We ran r2SCAN on MgRh₆SiSb₃ (P6̄m2, hexagonal) and found that its bulk elastic modulus is 173 GPa.

We ran MACE-MPA-0 (machine-learned potential) on Y3NiZn2Al3 (P-62m) and found that its bulk elastic modulus is 68 GPa.

We ran r2SCAN on BaPd₄In₆ (P6̄m2, hexagonal) and found that its bulk elastic modulus is 86 GPa.

We ran r2SCAN on RbK3Li12Si4O16 (I4/m) and found that its bulk elastic modulus is 72 GPa.

We ran r2SCAN+rVV10 on VSe₅ (C2, monoclinic) and found that its bulk elastic modulus is 22 GPa.

We ran r2SCAN on Ni₂Pd₁₃ (P1̄, triclinic) and found that its bulk elastic modulus is 181 GPa.

We ran r2SCAN on Ta₄BeAl (P4/mcc, tetragonal) and found that its bulk elastic modulus is 193 GPa.

When Rh₃Se₈ (R3̄, rhombohedral) is calculated with r2SCAN, the bulk elastic modulus is 88 GPa.

When cubic perovskite SrCoO₃ is calculated with r2SCAN, the bulk elastic modulus is 158 GPa.

When Cd₉Te₇Se₂ (Cmc2₁, orthorhombic) is calculated with r2SCAN+rVV10, the bulk elastic modulus is 45 GPa.

When SrAg₈Al₄ (I4/mmm, tetragonal) is calculated with r2SCAN, the bulk elastic modulus is 88 GPa.

When YScAl₂C₂O₂ (R3̄m, rhombohedral) is calculated with r2SCAN, the bulk elastic modulus is 173 GPa.

When C6H6NBr (P21/m) is calculated with r2SCAN+rVV10, the bulk elastic modulus is 11 GPa.

When AuCuSi (F4̄3m, cubic) is calculated with vdW-DF3-opt1, the bulk elastic modulus is 132 GPa.

We ran r2SCAN on Sr2Ag4Zn3Al (P-4m2) and found that its bulk elastic modulus is 60 GPa.

When Nb₃Se₄ (C2/m, monoclinic) is calculated with r2SCAN, the bulk elastic modulus is 91 GPa.

When BaGeAs (P6̄m2, hexagonal) is calculated with r2SCAN+rVV10, the bulk elastic modulus is 46 GPa.

When Ca₅LaPd₆ (Cmmm, orthorhombic) is calculated with r2SCAN, the bulk elastic modulus is 61 GPa.

We ran r2SCAN on Mg₃SnO (Pm3̄m, cubic) and found that its bulk elastic modulus is 79 GPa.

We ran r2SCAN on Li₂CaGeO₄ (I4̄2m, tetragonal) and found that its bulk elastic modulus is 93 GPa.

When inverse spinel NiGa₂O₄ (P4₁22, tetragonal) is calculated with r2SCAN+U, the bulk elastic modulus is 213 GPa.

We ran r2SCAN on Ca₅Ga₂As₆ (Pbam, orthorhombic) and found that its bulk elastic modulus is 54 GPa.

When CrFeP₂ (Pmc2₁, orthorhombic) is calculated with r2SCAN, the bulk elastic modulus is 148 GPa.

We ran r2SCAN on Ca2MgNi3Ge4 (P-4m2) and found that its bulk elastic modulus is 91 GPa.